First-principles data

InGaAs2 (space group I-42d), (110) surface, 6.2 Å film / HSEsol / calculated band gap: 1.0 eV; vs observed: bulk Ga0.5In0.5As (alloy, F-43m): band gap 0.81 eV
Sc$_{2}$TaFe (space group Imm2, orthorhombic) / r2SCAN meta-GGA / elastic constant (C11): 160 GPa / elastic constant (C12): 49.9 GPa / elastic constant (C13): 54.7 GPa / elastic constant (C22): 187 GPa / elastic constant (C23): 50.3 GPa / elastic constant (C33): 162 GPa
BaTa12S16 (space group Cm) / r2SCAN meta-GGA / states at the Fermi level per eV per atom of its element (Ba 5d): 0.020 / states at the Fermi level per eV per atom of its element (Ta 5d): 0.17 / states at the Fermi level per eV per atom of its element (S 3p): 0.026
SrGaAlS$_{4}$ (space group P4/nbm, tetragonal), Si dopant on a Ga site (Si$_{Ga}$) / DD-RSH-CAM (remark: further charges may be stable) / transition level above valence band (+1/-1): 4.15 eV / transition level below conduction band (+1/-1): 0.50 eV
MgSiAsP (space group Cc, monoclinic), temperature: 600, bands: hse06, carriers: electrons, doping: 19 / AMSET without the carriers' screening of phonons (r2SCAN's bands fitted to HSE06's, with spin-orbit coupling) / mobility of electrons at 600 K by AMSET: 110 cm²/(V s) / mobility of electrons at 600 K by AMSET along the second-best axis: 108 cm²/(V s) / share of polar phonons in the pure crystal's scattering of electrons at 600 K: 94 % / rate at which polar phonons scatter electrons in the pure crystal at 600 K: 41.4 per ps / mobility with 10¹⁹ electrons per cm³ at 600 K by AMSET: 73 cm²/(V s) / conductivity with 10¹⁹ electrons per cm³ at 600 K by AMSET: 117 S/cm
4H-SiC (space group P6$_{3}$mc, hexagonal), Ga dopant on a Si site neighboring interstitial H (Ga$_{Si}$–H$_{i}$) / HSE06 hybrid DFT / metastable transition level above valence band (-1/-2): 1.64 eV / metastable transition level below conduction band (-1/-2): 1.50 eV
SrRhGa$_{2}$ (space group Pnma, orthorhombic) / r2SCAN meta-GGA / permittivity at 633 nm (ε1): -2.0 / permittivity at 633 nm (ε2): 21
SrYAu$_{2}$Ga$_{4}$ (space group Amm2, orthorhombic) / r2SCAN meta-GGA (remark: metallic, and in good metals electrons carry most of the heat) / bulk over shear modulus: 1.72 / longitudinal sound speed: 4.08 km/s / transverse sound speed: 2.34 km/s / mean sound speed: 2.59 km/s / Debye temperature: 284 K / minimum lattice thermal conductivity: 0.66 W/(m K)
Rb$_{2}$CdF$_{2}$I$_{2}$ (space group I4/mmm, tetragonal), -1% biaxial strain in the (001) plane / SOGGA / calculated band gap: 2.5 eV
DyHfF$_{7}$ (space group P2$_{1}$, monoclinic) / r2SCAN shifted to the HSE06 gap / refractive index at long wavelengths: 1.47 / electronic permittivity: 2.16 / refractive index at 589 nm: 1.48 / birefringence at long wavelengths: 0.013 / birefringence at 589 nm: 0.013 / Abbe number: 94
Rb2TeS4 (space group P21/c) / r2SCANh / calculated least direct gap: 2.66 eV / calculated band gap with spin-orbit coupling: 2.51 eV / density: 3.01 g/cm³ / energy above competing phases: 64 meV/atom
Zr$_{33.33}$O$_{66.67}$ glass, interstitial Ti (Ti$_{i}$), mean over sites / HSE06 hybrid DFT (remark: this method failed its lab check; a learned potential made the glass) / transition level above valence band (+4/+3): 2.77 eV / transition level below conduction band (+4/+3): 2.44 eV / transition level above valence band (+3/+2): 3.82 eV / transition level below conduction band (+3/+2): 1.39 eV / transition level above valence band (+2/+1): 4.32 eV / transition level below conduction band (+2/+1): 0.89 eV